| Compound | Space group | Theory | Result |
|---|---|---|---|
| CaB₃O₅(OH) | Pna2₁, No. 33 | DFT-r2SCAN | cell volume V (Z = 4) 411.0 Å³; volume per atom 9.340 Å³ |
| PbMgI4 | P2/m | r²SCAN+rVV10 | conventional cell volume (Z = 1) 231.0 Å³ |
| Ta₂Rh₂In | I4/mmm, No. 139 | HSE12s | volume of the unit cell (Z = 2) 167.2 Å³; volume per atom 16.72 Å³ |
| pyrite-type ZnO₂ | - | PET-OMat-S+D3(BJ) (machine-learned potential) | unit cell volume (Z = 4) 119.3 Å³ |
| Hf₂V₃Ru | P6₃/mmc, No. 194 | DFT-r2SCAN | cell volume V (Z = 2) 193.3 Å³; volume per atom 16.11 Å³ |
| Y₄Rh₄PbSi₃ | I4mm, No. 107 | DFT-PBEsol | cell volume (24 atoms) 465.1 Å³ |
| K2LiBAs2 | Immm | r²SCAN+rVV10 | unit cell volume 327.6 Å³; number of atoms in the cell 12 |
| Ta₂NiAl₃ | P6₃/mmc, No. 194 | DFT-r2SCAN | volume of the unit cell 175.0 Å³; number of atoms in the cell 12; volume per atom 14.58 Å³ |
| VB₃ | R-3m, No. 166 | TM | volume of the conventional unit cell (hexagonal axes, Z = 6) 198.7 Å³ |
| Mg₂Ti₂Ru | I4/mmm, No. 139 | SCAN | unit-cell volume (10 atoms) 177.7 Å³ |
| Zn5SeTe4 | R3m | Stillinger-Weber (force field) | volume of the conventional unit cell (hexagonal axes, 30 atoms) 815.9 Å³ |
| SiCoGe | P-62m, No. 189 | PET-OMat-S (machine-learned potential) | conventional cell volume 124.8 Å³; number of atoms in the cell 9 |
| Ag | Fm-3m | DFT-PBE | unit cell volume 71.32 Å³; number of atoms in the cell 4 |
| AuAlS₂ | P3m1, No. 156 | DFT-HSE06 | unit cell volume (Z = 1) 72.56 Å³; volume per atom 18.14 Å³ |
| LaY4Se5 | R-3m | DFT-PBEsol | cell volume V (hexagonal axes) 714.7 Å³; number of formula units Z 3; volume per atom 23.82 Å³ |
| MgV₂O₄ | Cmcm, No. 63 | DFT-r2SCAN | volume of the unit cell (28 atoms) 268.0 Å³; volume per atom 9.572 Å³ |